Simulation summary

Task: estimate the r2SCAN result for inverse perovskite Ti₃InC (1 0 0) (Ti₂C termination above TiIn and, on the other side, TiIn termination above Ti₂C).
Answer: average surface formation energy 1.98 J m-2 and average isotropic surface stress (positive = tensile) 2.3 N/m

Task: estimate the r2SCAN result for the (001) surface of Ag4Cu3F10 (I4/mmm) (ending in CuF2 over AgF, CuF2 and Ag and, on the other side, ending in AgF over CuF2 and Ag).
Answer: average surface formation energy 0.45 J m-2 and average isotropic surface stress (positive = tensile) 1.1 N/m